Computed values

compound  symmetry  system  experiment  functional  remark  result
NbWMo2  Fm-3m  -  -  r²SCAN  -  intraband plasma frequency 7.43 eV; v_F,rms 8.21 ×10⁵ m/s; figure of merit ρ_0λ 7.75 ×10⁻¹⁶ Ω m²
SrVO5SeF  Pbca  S_{F} center, under the most favorable growth conditions for the defect  -  r2SCAN with HSE06 band edges  further charges may be stable  energy of formation for net charge +2 with the electron chemical potential at the VBM 1.62 eV; energy of formation for net charge +1 with the electron chemical potential at the VBM 3.43 eV; energy of formation for net charge 0 with the electron chemical potential at the VBM 5.97 eV; energy of formation for net charge -1 with the electron chemical potential at the VBM 8.25 eV
Pd3V  P6_3/mmc  -  -  r²SCAN  -  PDOS(E_F) of vanadium 3d orbitals per eV per atom of V 1.58; PDOS(E_F) of palladium 4d orbitals per eV per atom of Pd 0.32
PdTl2Rb2O6  C2/m  -  -  r²SCAN  -  hull distance 0.0 meV/atom; E_coh 3.44 eV per atom; crystal density 7.00 g/cm³; formation energy per atom including spin-orbit coupling -0.992 eV per atom
InPd2Dy2  P4/mbm  -  -  r²SCAN  -  rms Fermi velocity 0.50 ×10⁶ m/s; logarithmic average phonon frequency ω_log 9.4 meV; ħω̄_2 11 meV; product λ⟨ω²⟩ of electron-phonon coupling strength and mean-square phonon energy 45 meV²; λ-weighted median phonon energy 9.9 meV; maximum phonon energy 20 meV
GaIn5Mg4  P-1  -  -  r²SCAN  -  Fermi-level density of states 0.37 per eV per atom
fct PtCo  -  -2.25% (001) biaxial strain, out-of-plane dimension fixed  unstrained PtCo (phase not stated): band gap = 0 eV (metallic, no gap)  HSE06  -  calculated E_g 0.0 eV
Ti2I3Br  Pmn2_1  -  -  HSE06  -  calculated E_g^dir 2.67 eV; calculated SOC-corrected band gap 2.47 eV
L21 FeCo2Ge  -  (1 1 1) face, terminated by a half-occupied layer of Fe, with Co beneath  -  r²SCAN  -  surface formation energy 2.5 J m⁻²
MoCdTeO6  P-42_1m  Te_{Mo} center, under the most favorable growth conditions for the defect  -  r2SCAN+rVV10 with HSE06 band edges  -  energy of formation for net charge +2 with the electron chemical potential at the VBM -0.98 eV; energy of formation for net charge 0 with the electron chemical potential at the VBM 1.21 eV; energy of formation for net charge -1 with the electron chemical potential at the VBM 4.28 eV; energy of formation for net charge -2 with the electron chemical potential at the VBM 6.48 eV
MgCa2Se3  Immm  (1 0 0) face, 8.1 Å thick layer  -  PET-OMat-S+D3(BJ) (machine-learned potential)  -  surface formation energy 1.0 J m⁻²
Cd4Te3S  Pmn21  -  -  r2SCAN+rVV10 shifted to the HSE06 gap  -  calculated optical absorption onset relative to E_g 0.08 eV; photon energy hν at the 10 per micron onset of direct absorption 3.07 eV; α at 589 nm (direct transitions only) 4.3 per μm; theoretical maximum power conversion efficiency of a 0.5 μm thick solar cell from direct absorption 26.9 %
BaSi4O9  P-6c2  (11-22) surface  -  r²SCAN  -  surface formation energy 1.2 J m⁻²
Au(111) [Fm-3m]/HfZrO4(102) [P2_1] [ferroelectric hafnia (210)] stack  -  -  -  r2SCAN+rVV10  -  shortest interatomic distance across the interface 2.23 Å; dipole potential step across the interface 0.569 eV
Fe8NbTi3  R3m  -  -  r²SCAN  -  maximum ρλ over the transport axes 15.7 ×10⁻¹⁶ Ω m²; transport spin polarization 1 %
SrAl2Se4  Cccm  -  -  r2SCAN+rVV10  -  F_vib including zero-point energy at 50 K 34 meV/atom; F_vib including zero-point energy at 100 K 29 meV/atom; F_vib including zero-point energy at 200 K 9 meV/atom; F_vib including zero-point energy at 298 K -21 meV/atom; F_vib including zero-point energy at 600 K -157 meV/atom; F_vib including zero-point energy at 1000 K -395 meV/atom
diamond cubic Si  Fd-3m  interstitial C next to interstitial O  -  HSE06  -  net spin magnetic moment m_s at defect charge +1 1 Bohr magnetons; net spin magnetic moment m_s at defect charge 0 0 Bohr magnetons
SnCuLa3Se7  P6_3  Al_{Sn} center, under the most favorable growth conditions for the defect  -  r2SCAN+rVV10 with HSE06 band edges  further charges may be stable  formation energy with the Fermi level at midgap -0.50 eV
SnZn4Ba2Si3  P-4m2  -  -  r²SCAN  -  interband imaginary permittivity ε″ at 0.5 eV 42; interband imaginary permittivity ε″ at 0.75 eV 29; interband imaginary permittivity ε″ at 1 eV 14; interband imaginary permittivity ε″ at 1.25 eV 9.3; interband imaginary permittivity ε″ at 1.5 eV 9.9; interband imaginary permittivity ε″ at 2 eV 19
DyCa3Sb3  Cc  -  -  r2SCAN+rVV10 shifted to the HSE06 gap  4f levels left out  calculated optical absorption onset relative to E_g 0.32 eV; photon energy hν at the 10 per micron onset of direct absorption 1.64 eV; α at 589 nm (direct transitions only) 34 per μm; theoretical maximum power conversion efficiency of a 0.5 μm thick solar cell from direct absorption 22.1 %
Y6Mg23Au  Fm-3m  -  -  r²SCAN  -  principal EFG component V_zz at the Y site -0.95 ×10²¹ V/m²; electric field gradient asymmetry η at the yttrium nucleus 0.00; principal EFG component V_zz at the Au site 0.00 ×10²¹ V/m²
Sr2SnO8H8  P2_1/c  -  -  r2SCAN+rVV10  -  elastic constant C44 33.4 GPa; elastic constant C55 26.9 GPa; elastic constant C66 31.5 GPa; elastic constant C15 -2.6 GPa; elastic constant C25 13.7 GPa; elastic constant C35 9.9 GPa
TiGa5Y3O14  P321  -  -  r²SCAN  has imaginary modes; without LO-TO splitting  maximum zone-center phonon frequency (no LO-TO splitting) 763 cm-1
Ag14Sb12O37  P1  -  -  HSE06  -  calculated E_g 1.0 eV
AuNb7  P4/mmm  Ti_{Nb} center (site 3 of 3), 1 out of 28  -  PBEsol  -  energy of substitution -0.2 eV
SiO2(001) [I-42d]/Ge(111) [Fd-3m] stack  -  -  -  r2SCAN+rVV10  -  shortest interatomic distance across the interface 1.80 Å
Ga9Co2Sc3  Immm  -  -  r²SCAN  -  heat of formation -0.5 eV per atom
SnIn2Pd2RhY3  Amm2  -  -  r²SCAN  -  density of states at the Fermi level with spin-orbit coupling 0.70 per eV per atom
BaBePO4F  Cc  -  -  r²SCAN  -  elastic constant C44 48.4 GPa; elastic constant C55 34.8 GPa; elastic constant C66 37.9 GPa; elastic constant C15 -0.9 GPa; elastic constant C25 -0.7 GPa; elastic constant C35 1.6 GPa
InCuTeS  Cc  -  -  r2SCAN+SOC  The undoped crystal's own electrons and holes change the coefficient by 10 μV/K or more up to 10¹⁸ per cm³ at 600 K and up to 10¹⁹ at 900 K, and the second set's often at heavier doping and lower temperature too. Those values, of which some even have their sign reversed, hang on the gap, and on giving electrons and holes the same relaxation time. r2SCAN usually makes a gap too narrow. HSE06 gives these bands a gap of 1.00 eV  undoped thermopower S at 300 K with relaxation time inversely proportional to the DOS -719 μV/K; undoped thermopower S at 600 K with relaxation time inversely proportional to the DOS -342 μV/K; undoped thermopower S at 900 K with relaxation time inversely proportional to the DOS -217 μV/K
PdRhLaSi2  I-4m2  Va_{Pd} (q = 0) center, 25 atoms per supercell, pure elements as reference  -  r2SCAN+SOC  doubtful: it includes the strain energy of another functional's geometry  formation energy E_f 2.1 eV
Ga3Mg  I4/mmm  -  -  r²SCAN  -  intraband plasma frequency 9.67 eV; v_F,rms 14.1 ×10⁵ m/s; figure of merit ρ_0λ 7.73 ×10⁻¹⁶ Ω m²; smallest intraband plasma frequency 9.64 eV; maximum Drude plasma frequency 9.72 eV; product of resistivity and electron mean free path along the most favourable axis 7.60 ×10⁻¹⁶ Ω m²